Computed values

r2SCAN+rVV10 run on InSTeY (R3m, no. 160) finished: tellurium electric field gradient (V_zz) = 6.41 ×10²¹ V/m², EFG asymmetry parameter η at the Te site = 0.00, sulfur electric field gradient (V_zz) = -0.022 ×10²¹ V/m², EFG asymmetry parameter η at the S site = 0.00, S NQCC (absolute value) = 0.036 MHz, max. NQR freq. (S) = 0.018 MHz
DFT (r2SCAN) run on TiRhPtAl (I-4m2) finished: titanium electric field gradient (V_zz) = -0.37 ×10²¹ V/m², EFG asymmetry parameter η at the Ti site = 0.00, Ti NQCC (absolute value) = 2.21 MHz, max. NQR freq. (Ti) = 0.473 MHz, rhodium electric field gradient (V_zz) = -3.56 ×10²¹ V/m², EFG asymmetry parameter η at the Rh site = 0.00
r2SCAN+U run on KNp3O9 (P1) finished: potassium electric field gradient (V_zz) = 0.28 ×10²¹ V/m², EFG asymmetry parameter η at the K site = 0.41, K NQCC (absolute value) = 0.409 MHz, max. NQR freq. (K) = 0.210 MHz
DFT (r2SCAN) run on Si6TaW2 (C222, no. 21) finished: tantalum electric field gradient (V_zz) = -9.47 ×10²¹ V/m², EFG asymmetry parameter η at the Ta site = 0.21, Ta NQCC (absolute value) = 726 MHz, max. NQR freq. (Ta) = 155 MHz, tungsten electric field gradient (V_zz) = -7.92 ×10²¹ V/m², EFG asymmetry parameter η at the W site = 0.42
r2SCAN+rVV10 run on Cs2Te3Th (C2/m, no. 12) finished: thorium electric field gradient (V_zz) = -2.18 ×10²¹ V/m², EFG asymmetry parameter η at the Th site = 0.48, Th NQCC (absolute value) = 164 MHz, max. NQR freq. (Th) = 47.2 MHz
r2SCAN+rVV10 run on Br5Cs8I3 (R-3m, no. 166) finished: iodine electric field gradient (V_zz) = 1.14 ×10²¹ V/m², EFG asymmetry parameter η at the I site = 0.90, I NQCC (absolute value) = 18.9 MHz, max. NQR freq. (I) = 5.09 MHz
r2SCAN+rVV10 run on Rb2Li2CeS4 (C2/m) finished: rubidium electric field gradient (V_zz) = -2.40 ×10²¹ V/m², EFG asymmetry parameter η at the Rb site = 0.11, Rb NQCC (absolute value) = 7.73 MHz, max. NQR freq. (Rb) = 3.87 MHz, lithium electric field gradient (V_zz) = -0.05 ×10²¹ V/m², EFG asymmetry parameter η at the Li site = 0.70
DFT (r2SCAN) run on F12IRb6 (R-3, no. 148) finished: rubidium electric field gradient (V_zz) = -6.25 ×10²¹ V/m², EFG asymmetry parameter η at the Rb site = 0.59, Rb NQCC (absolute value) = 20.2 MHz, max. NQR freq. (Rb) = 10.7 MHz, iodine electric field gradient (V_zz) = -0.065 ×10²¹ V/m², EFG asymmetry parameter η at the I site = 0.00
DFT (r2SCAN) run on Fe2NiRh (I4/mmm) finished: rhodium electric field gradient (V_zz) = -0.60 ×10²¹ V/m², EFG asymmetry parameter η at the Rh site = 0.00
DFT (r2SCAN) run on Ge5La2Mn3 (Ibam, no. 72) finished: lanthanum electric field gradient (V_zz) = -3.03 ×10²¹ V/m², EFG asymmetry parameter η at the La site = 0.23, La NQCC (absolute value) = 15.1 MHz, max. NQR freq. (La) = 3.22 MHz
r2SCAN+U run on Ba2Cu2InO7Y (P4/mmm, no. 123) finished: barium electric field gradient (V_zz) = -6.74 ×10²¹ V/m², EFG asymmetry parameter η at the Ba site = 0.00, Ba NQCC (absolute value) = 38.4 MHz, max. NQR freq. (Ba) = 19.2 MHz, yttrium electric field gradient (V_zz) = -2.61 ×10²¹ V/m², EFG asymmetry parameter η at the Y site = 0.00
DFT (r2SCAN) run on Ce3Pb2PdPt2Tl (Amm2, no. 38) finished: lead electric field gradient (V_zz) = 16.8 ×10²¹ V/m², EFG asymmetry parameter η at the Pb site = 0.10
DFT (r2SCAN) run on AgIrS2 (P63/mmc) finished: silver electric field gradient (V_zz) = -23.1 ×10²¹ V/m², EFG asymmetry parameter η at the Ag site = 0.00, sulfur electric field gradient (V_zz) = 0.46 ×10²¹ V/m², EFG asymmetry parameter η at the S site = 0.00, S NQCC (absolute value) = 0.779 MHz, max. NQR freq. (S) = 0.389 MHz
r2SCAN+rVV10 run on AuGeTe3Y (Cmcm, no. 63) finished: yttrium electric field gradient (V_zz) = -3.13 ×10²¹ V/m², EFG asymmetry parameter η at the Y site = 0.84
DFT (r2SCAN) run on KO6SbTi2 (C2/c, no. 15) finished: potassium electric field gradient (V_zz) = 1.43 ×10²¹ V/m², EFG asymmetry parameter η at the K site = 0.12, K NQCC (absolute value) = 2.09 MHz, max. NQR freq. (K) = 1.05 MHz, titanium electric field gradient (V_zz) = -3.84 ×10²¹ V/m², EFG asymmetry parameter η at the Ti site = 0.57
DFT (r2SCAN) run on Al2BaGe2Li2 (R-3m, no. 166) finished: lithium electric field gradient (V_zz) = -0.06 ×10²¹ V/m², EFG asymmetry parameter η at the Li site = 0.00, Li NQCC (absolute value) = 0.061 MHz, max. NQR freq. (Li) = 0.031 MHz, barium electric field gradient (V_zz) = -2.16 ×10²¹ V/m², EFG asymmetry parameter η at the Ba site = 0.00